Calculated properties

r2SCAN+U run on CoP2O6 in C2/c, no. 15, at 600 K finished: lattice thermal conductivity κL in the a direction = 1.9 W/(m·K), LTC along the b-axis = 1.8 W/(m·K), lattice thermal conductivity along [001] = 4.8 W/(m·K)
r2SCAN meta-GGA run on Mg2Al4Si5O18 in Cccm, no. 66, at 600 K finished: phonon thermal conductivity (κph) = 3.7 W/(m·K), lattice thermal conductivity without isotope scattering = 3.7 W/(m·K), phonon thermal conductivity κph in grains of size 100 nm = 2.9 W/(m·K), lattice thermal diffusivity = 1.4 mm²/s, ρc_v = 2.64 MJ/(m³ K), heat-capacity-weighted mean anharmonic linewidth relative to frequency (%) = 3.2
r2SCAN meta-GGA run on Ca7SnN6 in Ibam, no. 72, at 600 K finished: lattice thermal conductivity κL in the a direction = 1.7 W/(m·K), LTC along the b-axis = 1.9 W/(m·K), lattice thermal conductivity along [001] = 1.6 W/(m·K)
r2SCAN meta-GGA run on Tb3CuSiS7 in P63, no. 173, at 600 K finished: phonon thermal conductivity (κph) = 1.2 W/(m·K), lattice thermal conductivity without isotope scattering = 1.2 W/(m·K), phonon thermal conductivity κph in grains of size 100 nm = 0.96 W/(m·K), lattice thermal diffusivity = 0.59 mm²/s, ρc_v = 1.99 MJ/(m³ K), heat-capacity-weighted mean anharmonic linewidth relative to frequency (%) = 3.7
r2SCAN meta-GGA run on CrO(SeO4) in P-1, at 600 K finished: lattice thermal conductivity κL in the a direction = 2.1 W/(m·K), LTC along the b-axis = 2.1 W/(m·K), lattice thermal conductivity along [001] = 3.0 W/(m·K)
r2SCAN meta-GGA run on half-Heusler TiCoAs in F-43m, at 300 K finished: phonon thermal conductivity (κph) = 35 W/(m·K), lattice thermal conductivity without isotope scattering = 36 W/(m·K), phonon thermal conductivity κph in grains of size 100 nm = 22 W/(m·K), lattice thermal diffusivity = 14 mm²/s, ρc_v = 2.58 MJ/(m³ K), heat-capacity-weighted mean anharmonic linewidth relative to frequency (%) = 0.25
r2SCAN meta-GGA run on NaGdMgWO6 in P21, no. 4, at 300 K finished: phonon thermal conductivity (κph) = 4.0 W/(m·K), lattice thermal conductivity without isotope scattering = 4.0 W/(m·K), phonon thermal conductivity κph in grains of size 100 nm = 2.6 W/(m·K), lattice thermal diffusivity = 1.4 mm²/s, ρc_v = 2.77 MJ/(m³ K), heat-capacity-weighted mean anharmonic linewidth relative to frequency (%) = 2.5
r2SCAN+rVV10 run on Ge4SeS3 in P-1, no. 2, at 600 K finished: phonon thermal conductivity (κph) = 2.0 W/(m·K), lattice thermal conductivity without isotope scattering = 2.0 W/(m·K), phonon thermal conductivity κph in grains of size 100 nm = 1.7 W/(m·K), lattice thermal diffusivity = 1.1 mm²/s, ρc_v = 1.87 MJ/(m³ K), heat-capacity-weighted mean anharmonic linewidth relative to frequency (%) = 3.0